DFT results

a Cu(111)/ScAl3(111) junction was studied in r²SCAN+rVV10, where its interface separation energy equals 3.04 J/m², its shortest interatomic distance across the interface equals 2.39 Å and its ΔΦ (film relative to the substrate) equals 0.573 eV.

Fm-3m Li2Se(111) on R-3m CaCN2(01-12) was studied in r²SCAN+rVV10, where its interface separation energy equals 0.62 J/m², its shortest interatomic distance across the interface equals 2.01 Å and its interface dipole potential equals 0.14 eV.

a MgO(100)/AlGaAs2(100) [zincblende (110)] junction was studied in r²SCAN+rVV10, where its interface separation energy equals 0.535 J/m², its shortest interatomic distance across the interface equals 1.88 Å and its interface dipole potential equals -2.32 eV.

a LiPd(0001)/Ti6Ge5(110) junction was studied in r²SCAN+rVV10, where its interface separation energy equals 3.21 J/m², its shortest interatomic distance across the interface equals 2.38 Å and its ΔΦ (film relative to the substrate) equals 0.44 eV.

a K(110) coating on YB6(111) was studied in r²SCAN+rVV10, where its work of interfacial separation per unit area equals 0.82 J/m², its adhesion energy Wad (capped at twice the metal's surface energy) equals 0.26 J/m², its contact angle equals 0 ° and its interlayer distance at the interface equals 2.53 Å.

Within r²SCAN+rVV10, Fm-3m SrO(100) on P2/c ScNbO4(110) is found to have an interface separation energy of 0.913 J/m², a shortest interatomic distance across the interface of 1.92 Å and an interface dipole potential of -1.31 eV.

Within r²SCAN+rVV10, a TaNi3(010)/Mo(110) junction is found to have an interface separation energy of 5.12 J/m², a shortest interatomic distance across the interface of 2.30 Å and a ΔΦ (film relative to the substrate) of 0.08 eV.

Within r²SCAN+rVV10, a NaI(110)/InGaSb2(112) [zincblende (110)] junction, fit 3 is found to have an interface separation energy of 0.498 J/m², a shortest interatomic distance across the interface of 2.97 Å and an interface dipole potential of -0.659 eV.

Fm-3m ZrB12(100) on P4/mmm FePt(001), fit 3 was studied in r²SCAN+rVV10, where its interface separation energy equals 4.39 J/m², its shortest interatomic distance across the interface equals 2.10 Å and its ΔΦ (film relative to the substrate) equals -0.378 eV.

an InGaAs2(100) [zincblende (110)]/AlGaAs2(100) [zincblende (110)] junction was studied in r²SCAN+rVV10, where its interface separation work (W_sep) equals 1.77 J/m², its shortest interatomic distance across the interface equals 2.43 Å and its interface dipole energy equals 0.12 eV.

a KF(100)/InNbO4(110) junction was studied in r²SCAN+rVV10, where its interface separation energy equals 0.504 J/m², its shortest interatomic distance across the interface equals 2.12 Å and its interface dipole potential equals -2.16 eV.

a Ba2ZnO3(001)/MgO(100) junction was studied in r²SCAN+rVV10, where its interface separation energy equals 0.77 J/m², its shortest interatomic distance across the interface equals 2.01 Å and its interface dipole potential equals -0.74 eV.

a CoPt(001)/V2B3(010) junction was studied in r²SCAN+rVV10, where its interface separation energy equals 4.76 J/m², its shortest interatomic distance across the interface equals 2.43 Å and its ΔΦ (film relative to the substrate) equals 1.10 eV.

Within r²SCAN+rVV10, a Ta2Ni(101)/Cu2HgSiS4(010) junction (remark: this method failed a lab check: work of separation) is found to have an interface separation energy of 2.82 J/m².

Within r²SCAN+rVV10, Cd(0001) on Ni2B(112) (CuAl2 structure) is found to have a work of interfacial separation per unit area of 2.41 J/m², an adhesion energy Wad (capped at twice the metal's surface energy) of 0.92 J/m², a contact angle of 0 ° and an interlayer distance at the interface of 1.71 Å.

Within r²SCAN+rVV10, an InSb(110)/PrScO3(100) junction is found to have an interface separation energy of 0.52 J/m², a shortest interatomic distance across the interface of 2.08 Å and an interface dipole potential of 0.87 eV.

a NbAs(101)/CuNbO3(110) junction was studied in r²SCAN+rVV10 (remark: this method failed a lab check: work of separation), where its interface separation energy equals 1.84 J/m².

a MnPt(101)/Ca5P3O12F(0001) junction was studied in r²SCAN+rVV10 (remark: this method failed a lab check: work of separation), where its interface separation energy equals 0.74 J/m².

Within r²SCAN+rVV10, a Cu(111)/PdF4(110) junction (remark: this method failed a lab check: work of separation) is found to have an interface separation energy of 3.07 J/m².

Within r²SCAN+rVV10, Fm-3m CaSe(100) on F-43m GaAs(110) is found to have an interface separation energy of 0.274 J/m², a shortest interatomic distance across the interface of 3.44 Å and an interface dipole potential of -0.202 eV.

Within r²SCAN+rVV10, a Pb(001) coating on Ti2N(111) is found to have a work of interfacial separation per unit area of 1.49 J/m², an adhesion energy Wad (capped at twice the metal's surface energy) of 0.93 J/m², a contact angle of 0 ° and an interlayer distance at the interface of 2.45 Å.

a KTbS2(0001)/HfS2(0001) junction, fit 2 was studied in r²SCAN+rVV10, where its interface separation energy equals 0.291 J/m², its shortest interatomic distance across the interface equals 3.07 Å and its interface dipole potential equals -2.75 eV.

Within r²SCAN+rVV10, F-43m GaN(110) on Cmc21 Sr2Nb2O7(010) is found to have an interface separation energy of 0.80 J/m², a shortest interatomic distance across the interface of 1.98 Å and an interface dipole potential of 0.45 eV.

a TaC(100)/tetragonal PbTiO3(100) junction was studied in r²SCAN+rVV10 (remark: this method failed a lab check: work of separation), where its interface separation energy equals 1.60 J/m².

Within r²SCAN+rVV10, a ScPt(110)/ScPt3(110) junction is found to have an interface separation energy of 4.05 J/m², a shortest interatomic distance across the interface of 2.52 Å and a ΔΦ (film relative to the substrate) of -1.11 eV.

Within r²SCAN+rVV10, an Ir(001) coating on rutile-structured GeO2(110) (remark: this method failed a lab check: a work of adhesion's change between two substrates) is found to have a work of interfacial separation per unit area of 1.69 J/m², an adhesion energy Wad (capped at twice the metal's surface energy) of 1.69 J/m² and a contact angle of 122 °.

a CoAl(110)/Ta3B2(100) junction, fit 2 was studied in r²SCAN+rVV10, where its interface separation energy equals 4.26 J/m², its shortest interatomic distance across the interface equals 1.90 Å and its ΔΦ (film relative to the substrate) equals 0.337 eV.

P4/mmm TaRu(101) on P42/mnm MgSb2O6(100) was studied in r²SCAN+rVV10 (remark: this method failed a lab check: work of separation), where its interface separation energy equals 3.99 J/m².

Within r²SCAN+rVV10, a cubic ZnS(100)/KNbO3(010) junction is found to have an interface separation energy of 1.21 J/m², a shortest interatomic distance across the interface of 1.95 Å and an interface dipole potential of 1.89 eV.

a Sb2S3(100)/WO3(001) junction was studied in r²SCAN+rVV10, where its interface separation energy equals 0.181 J/m², its shortest interatomic distance across the interface equals 2.76 Å and its interface dipole potential equals -1.17 eV.

Within r²SCAN+rVV10, Al(111) on NaF(110) (rock salt structure) (remark: this method failed a lab check: a work of adhesion's change between two substrates) is found to have a work of interfacial separation per unit area of 0.63 J/m², an adhesion energy Wad (capped at twice the metal's surface energy) of 0.63 J/m² and a contact angle of 113 °.

Within r²SCAN+rVV10, Cu3Au(111) on C-ended WC(0001) (tungsten carbide structure) is found to have a work of interfacial separation per unit area of 3.62 J/m², an adhesion energy Wad (capped at twice the metal's surface energy) of 3.26 J/m², a contact angle of 0 ° and an interlayer distance at the interface of 1.57 Å.